With r²SCAN, we obtain for CaNi₂GeP [I4mm] an E_above_hull of 0.0 meV per atom, a cohesive energy of 4.48 eV atom⁻¹, a D(EF) of 0.58 per eV per atom, an unenhanced Sommerfeld coefficient γ of 6.85 mJ/(mol K²) and a calculated density of 5.70 g cm⁻³.
Calculations on PdPtIn [C2/m] with r²SCAN yield an E_above_hull of 23 meV per atom, a cohesive energy of 4.58 eV atom⁻¹, a D(EF) of 0.29 per eV per atom, an unenhanced Sommerfeld coefficient γ of 2.07 mJ/(mol K²), a calculated density of 13.88 g cm⁻³ and a formation enthalpy with spin-orbit coupling of -0.500 eV atom⁻¹.
With r²SCAN, we obtain for ScPd₆Zn₃ [P2₁/m] an E_above_hull of 45 meV per atom, a cohesive energy of 3.96 eV atom⁻¹, a D(EF) of 0.26 per eV per atom, an unenhanced Sommerfeld coefficient γ of 6.2 mJ/(mol K²) and a calculated density of 9.87 g cm⁻³.
With r²SCAN, we obtain for Ti₄PN₂S [P6̄m2] an E_above_hull of 50 meV per atom, a cohesive energy of 5.99 eV atom⁻¹, a D(EF) of 0.40 per eV per atom, an unenhanced Sommerfeld coefficient γ of 7.60 mJ/(mol K²) and a calculated density of 4.83 g cm⁻³.
Calculations on V₂Ru₅Ge [Pbam] with r²SCAN yield an E_above_hull of 12 meV per atom, a cohesive energy of 5.88 eV atom⁻¹, a D(EF) of 0.52 per eV per atom, an unenhanced Sommerfeld coefficient γ of 9.84 mJ/(mol K²) and a calculated density of 10.5 g cm⁻³.
Calculations on Ca2Ir5Ga4 [Fmmm] with r²SCAN yield an E_above_hull of 75 meV per atom, a cohesive energy of 5.19 eV atom⁻¹, a D(EF) of 0.65 per eV per atom, an unenhanced Sommerfeld coefficient γ of 16.8 mJ/(mol K²), a calculated density of 10.9 g cm⁻³ and a formation enthalpy with spin-orbit coupling of -0.531 eV atom⁻¹.
With r²SCAN, we obtain for SrPd4Ga6 [P-6m2] an E_above_hull of 49 meV per atom, a cohesive energy of 3.81 eV atom⁻¹, a D(EF) of 0.30 per eV per atom, an unenhanced Sommerfeld coefficient γ of 7.7 mJ/(mol K²) and a calculated density of 8.10 g cm⁻³.
With r²SCAN, we obtain for RhAg₂Zn₃ [Cmmm] an E_above_hull of 67 meV per atom, a cohesive energy of 2.79 eV atom⁻¹, a D(EF) of 0.27 per eV per atom, an unenhanced Sommerfeld coefficient γ of 3.84 mJ/(mol K²) and a calculated density of 9.63 g cm⁻³.
With r²SCAN, we obtain for Ce3Rh2Ge2 [Pbcm] an E_above_hull of 0.0 meV per atom, a cohesive energy of 5.29 eV atom⁻¹, a D(EF) of 1.06 per eV per atom, an unenhanced Sommerfeld coefficient γ of 17.50 mJ/(mol K²) and a calculated density of 8.35 g cm⁻³.
Calculations on Sr₃Au₄Ge₄ [Immm] with r²SCAN yield an E_above_hull of 0.0 meV per atom, a cohesive energy of 3.79 eV atom⁻¹, a D(EF) of 0.44 per eV per atom, an unenhanced Sommerfeld coefficient γ of 11.3 mJ/(mol K²), a calculated density of 8.60 g cm⁻³ and a formation enthalpy with spin-orbit coupling of -0.663 eV atom⁻¹.
With r²SCAN, we obtain for Mg₃RuO₆ [R3̄] an E_above_hull of 59 meV per atom, a cohesive energy of 4.96 eV atom⁻¹, a D(EF) of 0.31 per eV per atom, an unenhanced Sommerfeld coefficient γ of 7.3 mJ/(mol K²) and a calculated density of 4.20 g cm⁻³.
Calculations on YMg₃Cu₈ [R3m] with r²SCAN yield an E_above_hull of 11 meV per atom, a cohesive energy of 3.53 eV atom⁻¹, a D(EF) of 0.51 per eV per atom, an unenhanced Sommerfeld coefficient γ of 14.4 mJ/(mol K²) and a calculated density of 6.30 g cm⁻³.
With r²SCAN, we obtain for CuNiS₂ [I4̄2d] an E_above_hull of 29 meV per atom, a cohesive energy of 3.98 eV atom⁻¹, a D(EF) of 0.62 per eV per atom, an unenhanced Sommerfeld coefficient γ of 5.84 mJ/(mol K²) and a calculated density of 4.58 g cm⁻³.
With r2SCAN+rVV10, we obtain for BiSc₄Te₃ [Cmmm] an E_above_hull of 57 meV per atom, a cohesive energy of 4.55 eV atom⁻¹, a D(EF) of 0.64 per eV per atom, an unenhanced Sommerfeld coefficient γ of 12.08 mJ/(mol K²), a calculated density of 6.27 g cm⁻³ and a formation enthalpy with spin-orbit coupling of -1.175 eV atom⁻¹.
Calculations on Sc₂OsPt [Fm3̄m] with r²SCAN yield an E_above_hull of 44 meV per atom, a cohesive energy of 6.38 eV atom⁻¹, a D(EF) of 0.21 per eV per atom, an unenhanced Sommerfeld coefficient γ of 2.00 mJ/(mol K²), a calculated density of 11.7 g cm⁻³ and a formation enthalpy with spin-orbit coupling of -0.892 eV atom⁻¹.
Calculations on Fe₂Co₄GaSi [R3̄m] with r²SCAN yield an E_above_hull of 0.0 meV per atom, a cohesive energy of 4.82 eV atom⁻¹, a D(EF) of 0.16 per eV per atom, an unenhanced Sommerfeld coefficient γ of 3.04 mJ/(mol K²) and a calculated density of 8.28 g cm⁻³.
Calculations on La₂IrPdCu [P4/nmm] with r²SCAN yield an E_above_hull of 88 meV per atom, a cohesive energy of 5.20 eV atom⁻¹, a D(EF) of 0.35 per eV per atom, an unenhanced Sommerfeld coefficient γ of 4.15 mJ/(mol K²), a calculated density of 9.15 g cm⁻³ and a formation enthalpy with spin-orbit coupling of -0.574 eV atom⁻¹.
With r²SCAN, we obtain for CaLa₂Cu₂Al₇ [R3̄m] an E_above_hull of 32 meV per atom, a cohesive energy of 4.02 eV atom⁻¹, a D(EF) of 0.40 per eV per atom, an unenhanced Sommerfeld coefficient γ of 11.4 mJ/(mol K²) and a calculated density of 4.44 g cm⁻³.
With r²SCAN, we obtain for Pr₂Co₂SiC [Immm] an E_above_hull of 0.0 meV per atom, a D(EF) of 0.38 per eV per atom, an unenhanced Sommerfeld coefficient γ of 5.40 mJ/(mol K²), a calculated density of 6.74 g cm⁻³ and a net magnetic moment excluding 4f moments of 0.00 μB per formula unit.
With r²SCAN, we obtain for NiPtZn₂ [I4/mmm] an E_above_hull of 0.0 meV per atom, a cohesive energy of 3.77 eV atom⁻¹, a D(EF) of 0.28 per eV per atom, an unenhanced Sommerfeld coefficient γ of 2.64 mJ/(mol K²), a calculated density of 12.31 g cm⁻³ and a formation enthalpy with spin-orbit coupling of -0.440 eV atom⁻¹.
With r2SCAN+U, we obtain for BaYCoMnO₅ [Cm] an E_above_hull of 40 meV per atom, a D(EF) of 0.11 per eV per atom, an unenhanced Sommerfeld coefficient γ of 2.34 mJ/(mol K²) and a calculated density of 6.05 g cm⁻³.
With r²SCAN, we obtain for V6GaSb [Amm2] an E_above_hull of 76 meV per atom, a cohesive energy of 4.38 eV atom⁻¹, a D(EF) of 0.52 per eV per atom, an unenhanced Sommerfeld coefficient γ of 9.84 mJ/(mol K²), a calculated density of 7.19 g cm⁻³ and a formation enthalpy with spin-orbit coupling of -0.201 eV atom⁻¹.
Calculations on CaMg₂Cu₂Sn₂ [R3̄m] with r²SCAN yield an E_above_hull of 58 meV per atom, a cohesive energy of 3.14 eV atom⁻¹, a D(EF) of 0.21 per eV per atom, an unenhanced Sommerfeld coefficient γ of 3.43 mJ/(mol K²), a calculated density of 5.04 g cm⁻³ and a formation enthalpy with spin-orbit coupling of -0.308 eV atom⁻¹.
Calculations on Sc₂ZrRh₅Ge₂ [P4/mbm] with r²SCAN yield an E_above_hull of 91 meV per atom, a cohesive energy of 5.76 eV atom⁻¹, a D(EF) of 0.35 per eV per atom, an unenhanced Sommerfeld coefficient γ of 8.3 mJ/(mol K²) and a calculated density of 8.58 g cm⁻³.
With r²SCAN, we obtain for CoPtO2 [R-3m] an E_above_hull of 0.0 meV per atom, a cohesive energy of 5.10 eV atom⁻¹, a D(EF) of 0.10 per eV per atom, an unenhanced Sommerfeld coefficient γ of 0.92 mJ/(mol K²), a calculated density of 11.61 g cm⁻³ and a formation enthalpy with spin-orbit coupling of -1.074 eV atom⁻¹.
Calculations on La₂Pd₄Zn₅ [Fmmm] with r²SCAN yield an E_above_hull of 13 meV per atom, a cohesive energy of 3.53 eV atom⁻¹, a D(EF) of 0.43 per eV per atom, an unenhanced Sommerfeld coefficient γ of 11.0 mJ/(mol K²) and a calculated density of 8.22 g cm⁻³.
With r²SCAN, we obtain for SrYNi₂In₄ [Amm2] an E_above_hull of 72 meV per atom, a cohesive energy of 3.55 eV atom⁻¹, a D(EF) of 0.51 per eV per atom, an unenhanced Sommerfeld coefficient γ of 9.60 mJ/(mol K²) and a calculated density of 7.16 g cm⁻³.
Calculations on Au₂CuGa [P4/mmm] with r²SCAN yield an E_above_hull of 57 meV per atom, a cohesive energy of 3.47 eV atom⁻¹, a D(EF) of 0.27 per eV per atom, an unenhanced Sommerfeld coefficient γ of 2.52 mJ/(mol K²), a calculated density of 14.16 g cm⁻³ and a formation enthalpy with spin-orbit coupling of -0.090 eV atom⁻¹.
With r²SCAN, we obtain for La₂Zn₄SnGe₃ [P4̄m2] an E_above_hull of 65 meV per atom, a cohesive energy of 3.33 eV atom⁻¹, a D(EF) of 0.31 per eV per atom, an unenhanced Sommerfeld coefficient γ of 7.3 mJ/(mol K²), a calculated density of 7.00 g cm⁻³ and a formation enthalpy with spin-orbit coupling of -0.467 eV atom⁻¹.
Calculations on Y₂Au₄Ga₃Ge [P4̄m2] with r²SCAN yield an E_above_hull of 42 meV per atom, a cohesive energy of 4.04 eV atom⁻¹, a D(EF) of 0.40 per eV per atom, an unenhanced Sommerfeld coefficient γ of 9.3 mJ/(mol K²), a calculated density of 10.52 g cm⁻³ and a formation enthalpy with spin-orbit coupling of -0.638 eV atom⁻¹.
Calculations on Sc₂Rh₂Ga₃Al [Cm] with r²SCAN yield an E_above_hull of 103 meV per atom, a cohesive energy of 4.71 eV atom⁻¹, a D(EF) of 0.59 per eV per atom, an unenhanced Sommerfeld coefficient γ of 11.20 mJ/(mol K²) and a calculated density of 6.64 g cm⁻³.
Calculations on Pd₃Cu₅ [Cmmm] with r²SCAN yield an E_above_hull of 11 meV per atom, a cohesive energy of 4.08 eV atom⁻¹, a D(EF) of 0.35 per eV per atom, an unenhanced Sommerfeld coefficient γ of 6.56 mJ/(mol K²) and a calculated density of 10.28 g cm⁻³.